r2SCAN with HSE06 band edges run on Sc2Mo3O12 in Pbcn, O vacancy, site 8d at 0.24 0.32 0.49 (remark: further charges may be stable) finished: emission width at 300 K (hole capture at charge +1) = 0.70 eV
DFT (PBEsol) run on CaMoO3 in Pnma finished: density = 5.28 g/cm³, energy above competing phases = 48 meV/atom, states at Fermi level = 0.50 per eV per atom; vs lab value: density = 5.171 g/cm³ (perovskite type, X-ray cell volume)
r2SCAN meta-GGA run on SbO(AsO4) in C2/c finished: vibrational free energy (50 K) = 79 meV/atom, vibrational free energy (100 K) = 77 meV/atom, vibrational free energy (200 K) = 69 meV/atom, vibrational free energy (298 K) = 54 meV/atom, vibrational free energy (600 K) = -25 meV/atom, vibrational free energy (1000 K) = -183 meV/atom
r2SCAN+rVV10 run on Pnma Ni3B(010) on Fm-3m Na2Te(110), fit 2 finished: shortest distance across = 2.50 Å, interface dipole = 1.17 eV
r2SCAN meta-GGA run on Mg3PdPt2Ga3 in P-62m finished: states at the Fermi level = 0.31 per eV per atom
r2SCAN with HSE06 band edges run on Y3O4Br in Cmcm, N on O's site, site 8f at 0 0.27 0.09 finished: zero phonon line (electron capture at charge 0) = 3.46 eV, relaxation energy (electron capture at charge 0) = 0.99 eV, mean phonon energy (electron capture at charge 0) = 44 meV, lower bound on the Huang Rhys factor (electron capture at charge 0) = 22.2, emission peak if radiative (electron capture at charge 0) = 2.47 eV
SCAN run on K3AlP2 in C2/c finished: calculated smallest direct gap = 1.548 eV
r2SCAN meta-GGA run on Zr3Zn2Al in Cmmm finished: colour CIELAB (L*) = 80, colour CIELAB (a*) = 1, colour CIELAB (b*) = 1, colour CIELAB (C*) = 1
r2SCAN meta-GGA run on AgCd2AlO4 in I-42m finished: electron effective mass = 0.24 electron masses
r2SCAN with HSE06 band edges run on cristobalite-type BAsO4, O monovacancy (V_O), under the most favorable growth conditions for the defect (remark: further charges may be stable) finished: formation energy with Fermi level at valence band top (charge +1) = -0.99 eV, formation energy with Fermi level at valence band top (charge 0) = 1.25 eV
r2SCAN with spin–orbit coupling run on HfCo6P4 in P-6m2 finished: spin magnetisation = 0.36 T
r2SCAN meta-GGA run on Pd2CuAs in Fm-3m finished: formation energy = -0.2 eV per atom
r2SCAN+U run on CrxRu1−xO2 (x = 0.5) in P42/mnm, random solid solution finished: volume = 10 Å³ per atom
r2SCAN with spin–orbit coupling run on kalsilite (KAlSiO4) in P63, electron transport finished: Seebeck coefficient at 300 K (doping 1e+18 per cm³) = -404 μV/K, Seebeck coefficient at 300 K (doping 1e+19 per cm³) = -213 μV/K, Seebeck coefficient at 300 K (doping 1e+20 per cm³) = -68 μV/K
r2SCAN+rVV10 run on I41/amd Mo2N(001) on P-3m1 Mg3Sb2(10-11) finished: shortest distance across = 2.11 Å, interface dipole = 0.40 eV
PBEsol+DMFT run on FeCo2Ga in Fm-3m, Nb substituting for Fe, 1 in 8 finished: largest lasting moment of a d shell in the paramagnet = 2.585 μB, largest instantaneous moment of a d shell = 2.789 μB